First-principles data

* Cd4GeSiO8 (P2/m): SevenNet-l3i5+D3(BJ) (machine-learned potential) lowest optical phonon at the zone centre (negative if imaginary) 76.64 cm⁻¹
* A15 V3As (Pm-3n, no. 223): PBEsol+DMFT largest lasting moment of a d shell in the paramagnet 0.139 μB, largest instantaneous moment of a d shell 1.857 μB, mass enhancement of the quasiparticles 1.262
* C26H39Cl2N2O4Y (C2, no. 5): r2SCAN+rVV10 bulk over shear modulus 2.55, longitudinal sound speed 3.48 km/s, transverse sound speed 1.76 km/s, mean sound speed 1.98 km/s, Debye temperature 284 K, minimum lattice thermal conductivity 0.91 W/(m K)
* AgAsSe (Pnma): PET-MAD-S 1.6 (machine-learned potential) volume 25.7 Å³/atom
* barium calcium telluride BaCa2Te3 (P-3m1, no. 164): r2SCAN shear modulus 22 GPa, Young's modulus 56 GPa
* stillwellite-type LaGeBO5 (P31, no. 144), hole-type charge carriers: r2SCAN with spin–orbit coupling Seebeck coefficient at 300 K (doping 1e+18 per cm³) 722 μV/K, Seebeck coefficient at 300 K (doping 1e+19 per cm³) 523 μV/K, Seebeck coefficient at 300 K (doping 1e+20 per cm³) 323 μV/K, Seebeck coefficient at 300 K (doping 1e+21 per cm³) 112 μV/K
* SrNiAl2 (Cmcm), (110) surface, 7.7 Å film: HISS density of states within about 0.2 eV of the Fermi level 0.374 states/eV per atom
* sodium promethium yttrium fluoride Na2PmYF8 (I-4m2, no. 119): r2SCAN (remark: 4f levels left out) energy above hull 28 meV/atom, density 4.42 g/cm³
* ZrVAt6 (P-31m, no. 162): r2SCAN+D3(BJ) largest spin moment on one atom 2.559 μB
* Cd2AsBr (I-42d, no. 122): r2SCAN+rVV10 energy of formation -0.45 eV/atom
* BaS3(100)/hexagonal MoTe2(0001) heterointerface: r2SCAN+rVV10 with HSE06 band edges valence offset (film less substrate) -0.678 eV, conduction offset (film less substrate) 0.565 eV
* BiMn(AsO4)2 (I-4m2, no. 119): r2SCAN+U net moment 0.39 μB/atom
* herderite (CaBe(PO4)F), evaluated at temperature T = 300 K: r2SCAN frequency below which heat is carried in 100 nm grains (50%) 95 cm-1, frequency below which heat is carried in 100 nm grains (90%) 379 cm-1
* copper cadmium aluminum telluride CuCd2AlTe4 (I-42m, no. 121): HSE06 computed least direct gap 1.79 eV, computed band gap with spin-orbit coupling 1.53 eV
* manganese carbide Mn2C (Pnnm, no. 58), (011) slab, slab: large: learned potential, on a structure that it relaxed and DFT didn't adsorption energy of H by a learned potential, on a structure that it relaxed and DFT didn't -0.24 eV
* Ca-Ni-Pd-Rh compound Ca6Ni3PdRh2 (Immm, no. 71): r2SCAN+rVV10 density of states within about 0.4 eV of the Fermi level 0.487 states/eV per atom, energy of mixing from Ca2NiPd and Ca2NiRh in the Fm-3m structure 2.425 meV/atom
* MgNb2O6 (Pbcn), interstitial Mg, in the growth that favours it most: r2SCAN with HSE06 band edges formation energy with Fermi level at valence band top (charge +2) -6.07 eV, formation energy with Fermi level at valence band top (charge +1) -1.91 eV
* C14 MgCo2 (10-10), top layer Mg2Co, then 2 Co: r2SCAN surface energy 1.55 J/m2
* YSbSe3 (R-3, no. 148): HSE06 computed band gap 1.54 eV
* Sc-Ru-Pt-Ga compound ScRuPtGa (F-43m, no. 216): r2SCAN permittivity at 633 nm (ε1) 1.4, permittivity at 633 nm (ε2) 17
* Ba-Ca-Zn-Sn compound BaCa2Zn2Sn2 (R-3m, no. 166): r2SCAN electrons per atom (filled shells, Ba 5p) 6.0, band centre from the Fermi level (filled shells, Ba 5p) -14.59 eV, electrons per atom (filled shells, Zn 3d) 10, band centre from the Fermi level (filled shells, Zn 3d) -7.94 eV, electrons per atom (filled shells, Sn 5s) 1.7, band centre from the Fermi level (filled shells, Sn 5s) -7.60 eV
* zirconium vanadium molybdenum nitride ZrVMo2N4 (P3m1, no. 156): r2SCAN volume 10.2 Å³/atom
* RbCaF3(100)/AgSbF6(100): r2SCAN+rVV10 work of separation 0.80 J/m², shortest distance across 2.38 Å, interface dipole -1.09 eV
* Ag2BiScS4 (P2/m), electrons: r2SCAN with spin–orbit coupling (remark: The undoped crystal's own electrons and holes change the coefficient by 10 μV/K or more up to 10¹⁸ per cm³ at 900 K, and the second set's often at heavier doping and lower temperature too. Those values hang on the gap, and on giving electrons and holes the same relaxation time. r2SCAN usually makes a gap too narrow. HSE06 gives these bands a gap of 1.15 eV) highest power factor over relaxation time (with a coefficient of at least 100 microvolt per K, 300 K) 20 ×10¹⁰ W/(m K² s)